Simulation summary

With r2SCAN, we obtain for La3Cu2Ge4 (C2/m) an elastic constant C11 of 146 GPa, an elastic constant C12 of 51.0 GPa, an elastic constant C13 of 42.3 GPa, an elastic constant C22 of 161 GPa, an elastic constant C23 of 53.5 GPa and an elastic constant C33 of 158 GPa.
Calculations on ZnTi2Sn2O7 (C2/c) with r²SCAN+rVV10 yield a computed energy gap of 3.1 eV.
Calculations on RbAgTe (P63/mmc) with SCAN yield a heat of formation of -0.7 eV/atom.
Calculations on C28H24N2S2 (P-1) with r²SCAN+rVV10 yield a hole effective mass along a direction 10° from [1−10] of 2.7 m0, a hole effective mass along a direction 9° from [11−1] of 5.3 m0 and a hole effective mass along a direction 16° from [111] of 9.7 m0.
Calculations on FeAl4 (C2/c) with r2SCAN yield a total magnetic moment per atom of 0.2 μ_B/atom.
Calculations on Sr2Ag4Zn3In (P-4m2) with r2SCAN yield a cell volume per atom of 23 Å³/atom.
With r2SCAN, we obtain for palladium diantimonide (Pnnm) (-2.4% [010] uniaxial strain) a computed energy gap of 0.0 eV. As measured, unstrained PdSb2 (Pa-3) has a band gap of 0 eV (a metal, no gap).
With HSE06+SOC, we obtain for n-type carriers in Ba2GeS4 (Pnma) a Seebeck coefficient at 300 K and a carrier concentration of 1e+18 cm⁻³ of -476 μV/K, a Seebeck coefficient at 300 K and a carrier concentration of 1e+19 cm⁻³ of -282 μV/K, a Seebeck coefficient at 300 K and a carrier concentration of 1e+20 cm⁻³ of -121 μV/K and a Seebeck coefficient at 300 K and a carrier concentration of 1e+21 cm⁻³ of -27 μV/K.